Simulation summary

Calculations on Pd5AuGe (P4/mmm) with r²SCAN yield a DOS at E<sub>F</sub> with SOC of 0.37 per eV per atom.

Calculations on melt-quenched amorphous Se-As (38 at.% As, balance Se) with r²SCAN (remark: a learned potential made the glass) yield a dielectric constant κ (static) of 11.340.

Calculations on a (100)-oriented surface of Hf<sub>3</sub>TiC<sub>4</sub> (Pm-3m) with r²SCAN (remark: on the HfTiC2 side of (100), C next to Hf, H to C) yield an E<sub>ads</sub>(dissociated CH<sub>4</sub>, adjacent fragments, r2SCAN) of 0.63 eV.

With r²SCAN, we obtain for BaB<sub>2</sub>O<sub>4</sub> (Imma) a ΔE<sub>hull</sub> of 35 meV/atom, a cohesive energy E<sub>c</sub> of 6.55 eV atom⁻¹ and a crystal density of 4.74 g/cm3. As measured, BaB2O4 (β, R3c) has a density of 3.85 g/cm³ (single crystal).

With r²SCAN, we obtain for PaF4 (P-421c) a width of the fully spin-polarized energy window below the VBM of 5.44 eV and an E<sub>CBM</sub>(opposite spin) − E<sub>CBM</sub> of 0.66 eV.

Calculations on Lu on the Ta site (Lu<sub>Ta</sub>) (site 1 of 2) in 6R-TaS<sub>2</sub> (site fraction 1/8) with rev-vdW-DF2 yield a density of states N(E) averaged over approximately E<sub>F</sub> ± 0.4 eV of 0.447 states/eV per atom.

Calculations on melt-quenched amorphous Te-Si (17 at.% Si, balance Te) with r²SCAN+rVV10 (remark: a learned potential made the glass) yield a constant-volume specific heat (harmonic approximation, 500 K) of 0.221 J/g·K and a constant-volume specific heat (harmonic approximation, 600 K) of 0.222 J/g·K.

With r²SCAN+rVV10, we obtain for Bi<sub>4</sub>SbS<sub>7</sub> (Cm) a plasma frequency of 2.63 eV, a Fermi-surface rms average of v<sub>F</sub> of 4.66 ×10⁵ m/s, a resistivity–mean free path product (ρλ) of 36.4 ×10⁻¹⁶ Ω m², a lowest free-carrier plasma energy of 1.18 eV, a plasma frequency along the direction where it is highest of 3.58 eV and a ρ × λ (best axis) of 22.9 ×10⁻¹⁶ Ω m².

With HSE06, we obtain for AgMgSnSe<sub>4</sub> (Imma) a calculated energy gap of 0.00 eV.

With r²SCAN, we obtain for BiCu<sub>2</sub>AlS<sub>4</sub> (I-42m) a bulk modulus of 73 GPa.

With r²SCAN, we obtain for Hf2Zr4Ga3C3 (C2/c) a density of states at the Fermi energy of 0.30 per eV per atom.

Calculations on holes in Ge5TeSe4 (C2/m) with HSE06 + SOC yield a Seebeck coefficient at 300 K and a carrier concentration of 1e+18 cm⁻³ of 246 uV/K, a Seebeck coefficient at 300 K and a carrier concentration of 1e+19 cm⁻³ of 100 uV/K and a Seebeck coefficient at 300 K and a carrier concentration of 1e+20 cm⁻³ of 46 uV/K.

With r²SCAN with HSE06 band edges, we obtain for Sb on the Sn site (Sb<sub>Sn</sub>) in TiSnO<sub>4</sub> (I4<sub>1</sub>md) a 300 K emission peak width (FWHM) for capture of a VBM hole by the 0 charge state of 0.61 eV.

With r²SCAN+U, we obtain for MnOF2 (P21/c) an O quadrupolar coupling constant C<sub>Q</sub> (absolute value) of 11.2 MHz and a maximum oxygen nuclear quadrupole resonance (NQR) frequency of 3.28 MHz.

With r²SCAN, we obtain for Na<sub>3</sub>Al(PO<sub>4</sub>)<sub>2</sub> (C2/m) a bulk/shear modulus ratio of 1.83, a compressional wave velocity of 7.24 km s⁻¹, a v<sub>t</sub> of 4.07 km s⁻¹, an average acoustic velocity of 4.53 km s⁻¹, a Debye temperature of 611 K and an amorphous limit of the lattice thermal conductivity of 1.8 W/(m K).

With r²SCAN+rVV10, we obtain for RbAuCl<sub>2</sub> (R-3m) an effective mass of holes in the a–b plane of 11 m_e and a m<sub>h</sub>* (∥ c) of 1.8 m_e.

Calculations on holes in LaPdSbO6 (P-31c) with r²SCAN + SOC (remark: The holes are so heavy that they may hop rather than move in bands, which the calculation assumes) yield a (PF/τ)_max (300 K) of 15 ×10¹⁰ W/(m K² s), a (PF/τ)_max (600 K) of 17 ×10¹⁰ W/(m K² s) and a (PF/τ)_max (900 K) of 18 ×10¹⁰ W/(m K² s).

With r²SCAN, we obtain for half-Heusler ZrRhBi (calculated at 600 K) a frequency at 50% cumulative lattice thermal conductivity for 100 nm grains of 65 cm-1 and a frequency at 90% cumulative lattice thermal conductivity for 100 nm grains of 114 cm-1.

With MACE-MPA-0 (machine-learned potential), we obtain for stannite Cu2MnSnS4 (I-42m) (-1% uniaxial strain along [001]) a strain energy of 0.224 meV/atom and a uniaxial stress (+ tensile, − compressive) of -0.349 GPa.

Calculations on Cl on the O site (Cl<sub>O</sub>) in AlWO<sub>4</sub> (C2/m) (crystallographic site 4i, (x, y, z) = (0.1, 0, 0.8)) with r²SCAN with HSE06 band edges (remark: further charges may be stable) yield a (0/+) donor level above the valence band of 1.52 eV and a (0/+) donor level below the conduction band of 0.82 eV.

With r²SCAN, we obtain for Fe<sub>2</sub>WAl (Fm-3m) a per-atom electron population of the occupied Fe(3d) states of 6.9, a band center ε_3d − E<sub>F</sub> of occupied Fe states of -2.48 eV, a per-atom electron population of the occupied W(5d) states of 5.0, a band center ε_5d − E<sub>F</sub> of occupied W states of -3.38 eV, a per-atom electron population of the occupied Al(3p) states of 2.6 and a band center ε_3p − E<sub>F</sub> of occupied Al states of -4.04 eV.

Calculations on a neutral Al vacancy (next to 3 As and 1 Sb) in Al6As5Sb (C222) (24-atom cell, from the pure elements) with LAK (remark: doubtful: it includes the strain energy of another functional's geometry) yield an energy of formation of 3.65 eV.

Calculations on Y4Mg3O9 (R32) with r²SCAN yield a formation energy from the elements of -3.28 eV atom⁻¹.

Calculations on FrRb<sub>5</sub>F<sub>6</sub> (C2/m) with r²SCAN yield a formation energy from the elements of -2.84 eV atom⁻¹.